DFT results

r2SCAN+U gives Co3Al2Si3O12 (Ia-3d) (at 300 K) a cubic forces at classical thermal displacements percent of harmonic of 12, a four phonon percent of heat carrying phonons scattering of 13 and a tunnelling percent of conductivity of 60.

DFT-r2SCAN gives Mg2ScCr3S8 (R-3m) (at 300 K) a cubic forces at classical thermal displacements percent of harmonic of 16, a four phonon percent of heat carrying phonons scattering of 5 and a tunnelling percent of conductivity of 2.

DFT-r2SCAN predicts that MgGaF₅ (C222₁) (at 300 K) has a cubic forces at classical thermal displacements percent of harmonic of 19, a four phonon percent of heat carrying phonons scattering of 6 and a tunnelling percent of conductivity of 8.

r2SCAN+rVV10 gives ordered Ba₀.₇₅Sr₀.₂₅Te (Cmmm) (at 600 K) a cubic forces at classical thermal displacements percent of harmonic of 29, a four phonon percent of heat carrying phonons scattering of 22 and a tunnelling percent of conductivity of 8.

DFT-r2SCAN predicts that monoclinic InPO₄·2H₂O (at 300 K) has a cubic forces at classical thermal displacements percent of harmonic of 16.

DFT-r2SCAN predicts that ZrSn₂O₆ (P-31m) (at 600 K) has a cubic forces at classical thermal displacements percent of harmonic of 19, a four phonon percent of heat carrying phonons scattering of 5 and a tunnelling percent of conductivity of 6.

r2SCAN+rVV10 predicts that Ba6Te3SeS2 (C2/m) (at 600 K) has a cubic forces at classical thermal displacements percent of harmonic of 28, a four phonon percent of heat carrying phonons scattering of 14 and a tunnelling percent of conductivity of 13.

r2SCAN+rVV10 gives α-germanium(II) sulfide (at 300 K) a cubic forces at classical thermal displacements percent of harmonic of 18, a four phonon percent of heat carrying phonons scattering of 9 and a tunnelling percent of conductivity of 3.

r2SCAN+U gives CeH₂CP₂O₆ (C2/m) (at 600 K) a cubic forces at classical thermal displacements percent of harmonic of 20.

DFT-r2SCAN predicts that delafossite YCuO2 (R-3m) (at 300 K) has a cubic forces at classical thermal displacements percent of harmonic of 19, a four phonon percent of heat carrying phonons scattering of 14 and a tunnelling percent of conductivity of 0.00.

DFT-r2SCAN predicts that Ga-1212 Sr₂EuCu₂GaO₇ (at 300 K) has a cubic forces at classical thermal displacements percent of harmonic of 19, a four phonon percent of heat carrying phonons scattering of 8 and a tunnelling percent of conductivity of 15.

DFT-r2SCAN predicts that Ca₂BiAlO₆ (P2₁/c) (at 600 K) has a cubic forces at classical thermal displacements percent of harmonic of 22, a four phonon percent of heat carrying phonons scattering of 14 and a tunnelling percent of conductivity of 29.

DFT-r2SCAN gives Sr3Al3NbSi2O14 (P321) (at 300 K) a cubic forces at classical thermal displacements percent of harmonic of 14, a four phonon percent of heat carrying phonons scattering of 12 and a tunnelling percent of conductivity of 21.

r2SCAN+U predicts that Sc₃MoO₆ (R-3) (at 600 K) has a cubic forces at classical thermal displacements percent of harmonic of 21, a four phonon percent of heat carrying phonons scattering of 5 and a tunnelling percent of conductivity of 14.

DFT-r2SCAN gives Sr2GeO4 (P21/c) (at 600 K) a cubic forces at classical thermal displacements percent of harmonic of 24, a four phonon percent of heat carrying phonons scattering of 17 and a tunnelling percent of conductivity of 46.

DFT-r2SCAN gives Sr₈RhSi₂O₁₄ (C2) (at 300 K) a cubic forces at classical thermal displacements percent of harmonic of 16, a four phonon percent of heat carrying phonons scattering of 23 and a tunnelling percent of conductivity of 52.

DFT-r2SCAN predicts that Na₃Ca₃GaP₄ (P6₃mc) (at 600 K) has a cubic forces at classical thermal displacements percent of harmonic of 29, a four phonon percent of heat carrying phonons scattering of 12 and a tunnelling percent of conductivity of 39.

DFT-r2SCAN gives CsC₁₀ (Im-3) (at 300 K) a cubic forces at classical thermal displacements percent of harmonic of 9, a four phonon percent of heat carrying phonons scattering of 8 and a tunnelling percent of conductivity of 23.

DFT-r2SCAN gives 1:2 ordered perovskite barium magnesium niobium oxide (at 600 K) a cubic forces at classical thermal displacements percent of harmonic of 19, a four phonon percent of heat carrying phonons scattering of 11 and a tunnelling percent of conductivity of 25.

DFT-r2SCAN gives Ba(N₃)Cl (P2₁/m) (at 300 K) a cubic forces at classical thermal displacements percent of harmonic of 17.

DFT-r2SCAN gives NiAs-type IrSn (at 300 K) a cubic forces at classical thermal displacements percent of harmonic of 21, a four phonon percent of heat carrying phonons scattering of 6 and a tunnelling percent of conductivity of 1.

r2SCAN+U gives NaMnCrF₆ (P321) (at 600 K) a cubic forces at classical thermal displacements percent of harmonic of 28, a four phonon percent of heat carrying phonons scattering of 18 and a tunnelling percent of conductivity of 47.

DFT-r2SCAN gives Ba₇Pd(BO₃)₆ (R-3) (at 300 K) a cubic forces at classical thermal displacements percent of harmonic of 14, a four phonon percent of heat carrying phonons scattering of 10 and a tunnelling percent of conductivity of 22.

r2SCAN+rVV10 gives CaIn2Se4 (Cccm) (at 600 K) a cubic forces at classical thermal displacements percent of harmonic of 26, a four phonon percent of heat carrying phonons scattering of 16 and a tunnelling percent of conductivity of 26.

DFT-r2SCAN predicts that Ca₂Ru₂O₇ (Ima2) (at 300 K) has a cubic forces at classical thermal displacements percent of harmonic of 16, a four phonon percent of heat carrying phonons scattering of 23 and a tunnelling percent of conductivity of 34.

DFT-r2SCAN gives LiInSiO4 (Pnma) (at 300 K) a cubic forces at classical thermal displacements percent of harmonic of 14 and a tunnelling percent of conductivity of 10.

DFT-r2SCAN gives Dy₃GaO₆ (Cmc2₁) (at 300 K) a cubic forces at classical thermal displacements percent of harmonic of 16, a four phonon percent of heat carrying phonons scattering of 5 and a tunnelling percent of conductivity of 6.

DFT-r2SCAN gives RuP₂O₇ (P-1) (at 300 K) a cubic forces at classical thermal displacements percent of harmonic of 13, a four phonon percent of heat carrying phonons scattering of 16 and a tunnelling percent of conductivity of 4.

r2SCAN+U gives MnGe(BO₃)₂ (R-3) (at 600 K) a cubic forces at classical thermal displacements percent of harmonic of 17, a four phonon percent of heat carrying phonons scattering of 10 and a tunnelling percent of conductivity of 8.

DFT-r2SCAN predicts that C40 chromium disilicide (P6₂22) (at 300 K) has a cubic forces at classical thermal displacements percent of harmonic of 11, a four phonon percent of heat carrying phonons scattering of 5 and a tunnelling percent of conductivity of 1.

DFT-r2SCAN predicts that zinc(II) sulfide (P6₃mc) (at 300 K) has a cubic forces at classical thermal displacements percent of harmonic of 20, a four phonon percent of heat carrying phonons scattering of 18 and a tunnelling percent of conductivity of 2.

DFT-r2SCAN predicts that CaAl2O4 (P21/c) (at 600 K) has a cubic forces at classical thermal displacements percent of harmonic of 21, a four phonon percent of heat carrying phonons scattering of 19 and a tunnelling percent of conductivity of 57.